DFT results

DFT-r2SCAN predicts that benavidesite (Pb4MnSb6S14) has an E(VB) − E(VB−1) in the spin channel of the valence-band maximum of 0.00 eV.
DFT-r2SCAN predicts that MnIn2Zr2S6 [C2/m] has an E(VB) − E(VB−1) in the spin channel of the valence-band maximum of 0.49 eV.
r2SCAN+rVV10 predicts that KAgPuSe3 [Cmcm] has an E(VB) − E(VB−1) in the spin channel of the valence-band maximum of 0.16 eV.
r2SCAN+U gives BaBi3Fe3TiO12 [R3] an E(VB) − E(VB−1) in the spin channel of the valence-band maximum of 0.00 eV.